Calculated properties

When Pa8TiS17 (C2/m) is calculated with DFT (r2SCAN), the plasma frequency is 0.33 eV, the rms Fermi velocity is 0.67 ×10⁵ m/s, the resistivity times mean free path is 332 ×10⁻¹⁶ Ω m², the lowest plasma frequency is 0.20 eV, the highest plasma frequency is 0.42 eV and the resistivity times mean free path along best axis is 211 ×10⁻¹⁶ Ω m². We ran DFT (r2SCAN) on a-CuNbNiTiZr (atomic ratio Cu:Nb:Ni:Ti:Zr = 50:12.5:12.5:12.5:12.5) (remark: a learned potential made the glass; not converged) and found that its thermopower at 300 K is 2.2 μV/K.